First-principles data

## intermetallic Sc3MoCo4 (space group P4/mmm)
PBEsol results
unit cell volume (8 atoms): 113.8 Å³

## intermetallic MoPt3 (space group R-3m)
HSE06 results
unit cell volume (hexagonal axes, Z = 3): 181.1 Å³

## Ti3TaCN3 (space group P4/mmm)
r2SCAN+SOC results
unit cell volume (8 atoms): 79.51 Å³
volume per atom: 9.939 Å³

## Ni11Mn2O13 (nickel manganese oxide) (space group P-1)
r2SCAN+U results
unit cell volume (26 atoms): 244.4 Å³

## Tm5IrSb2 (thulium iridium antimonide) (space group Pbam)
r2SCAN+rVV10 results
unit cell volume: 407.2 Å³
number of atoms in the cell: 16

## ZnSnO2 (zinc tin oxide) (space group P4mm)
rev-vdW-DF2 results
unit cell volume (Z = 1): 69.07 Å³

## Na2ZnSnO4 (sodium zinc tin oxide) (space group Pc)
r2SCAN+rVV10 results
unit cell volume (Z = 2): 228.8 Å³

## In2AlAs3 (indium aluminum arsenide) (space group P3m1)
PBEsol results
unit cell volume (6 atoms): 158.3 Å³

## Ba2N (barium nitride) (space group R-3m)
PET-OMAD-S (machine-learned potential) results
unit cell volume (hexagonal axes): 309.6 Å³
number of atoms in the cell: 9

## TiWVN3 (titanium tungsten vanadium nitride) (space group Imm2)
r2SCAN results
unit cell volume (Z = 2): 114.0 Å³

## SnSi3O8 (space group C2/m)
PBEsol results
unit cell volume: 213.5 Å³
number of formula units Z: 2

## intermetallic FeRuPtAu5 (space group Pmm2)
SevenNet-0 (machine-learned potential) results
remark: doubtful: it relaxed to a cell whose proportions differ from the given one's by over 8%
unit cell volume: 133.9 Å³
number of atoms in the cell: 8

## CsPdMoF6 (space group Imma)
r2SCAN+U results
unit cell volume: 646.9 Å³
number of formula units Z: 4

## intermetallic EuYbSn (space group P6_3/mmc)
r2SCAN results
unit cell volume: 180.9 Å³
number of atoms in the cell: 6
volume per atom: 30.15 Å³

## WSiC2 (space group Pmc21)
vdW-DF3-opt2 results
unit cell volume: 89.10 Å³
number of atoms in the cell: 8

## rhombohedral Bi (space group R-3m)
r2SCAN results
unit cell volume (hexagonal axes): 220.2 Å³
number of atoms in the cell: 6

## intermetallic Co3NiTi2 (space group Amm2)
PET-OMat-S (machine-learned potential) results
unit cell volume: 146.1 Å³
number of formula units Z: 2

## Ba3ZrHf2O9 (barium zirconium hafnium oxide) (space group P4/mmm)
PBEsol results
unit cell volume (Z = 1): 215.7 Å³
volume per atom: 14.38 Å³

## In4AlP5 (indium aluminum phosphide) (space group Imm2)
BEEF-vdW results
unit cell volume: 507.9 Å³
number of formula units Z: 2
volume per atom: 25.39 Å³

## WAg2Ni (space group Pmmm)
HSE06 results
unit cell volume: 60.45 Å³
number of atoms in the cell: 4
volume per atom: 15.11 Å³

## intermetallic HfBi2 (space group Pnma)
PBEsol results
unit cell volume: 309.5 Å³
number of atoms in the cell: 12

## Cu7V6O19 (space group P-1)
r2SCAN+U results
unit cell volume (Z = 1): 342.7 Å³

## YF3 (yttrium fluoride) (space group Immm)
MACE-MPA-0+D3(BJ) (machine-learned potential) results
unit cell volume (Z = 4): 248.9 Å³
volume per atom: 15.56 Å³

## hcp Zn (space group P6_3/mmc)
PBEsol results
unit cell volume: 28.35 Å³
number of atoms in the cell: 2

## Cd6STe5 (space group P3m1)
r2SCAN results
unit cell volume: 402.7 Å³
number of atoms in the cell: 12

## YbMn2Ga2 (space group I4/mmm)
MS-B86bl results
remark: not the ground state
unit cell volume: 179.7 Å³
number of formula units Z: 2

## SiSn (space group P6_3mc)
PBEsol results
unit cell volume: 107.6 Å³
number of formula units Z: 2
volume per atom: 26.91 Å³

## V2MoO7 (vanadium molybdenum oxide) (space group P2_1/c)
r2SCAN+U+rVV10 results
unit cell volume: 419.2 Å³
number of atoms in the cell: 40

## Ca2CdOsO6 (space group R3)
r2SCAN results
unit cell volume (hexagonal axes, Z = 3): 390.3 Å³

## CeB4 (cerium boride) (space group P4/mbm)
BLYP results
unit cell volume: 216.8 Å³
number of formula units Z: 4
volume per atom: 10.84 Å³

## Co2MoTi3Si2Ge (space group Ima2)
PBEsol results
unit cell volume: 485.6 Å³
number of formula units Z: 4
volume per atom: 13.49 Å³

## KAlS2O8 (space group P-3m1)
r2SCAN results
unit cell volume (Z = 1): 162.2 Å³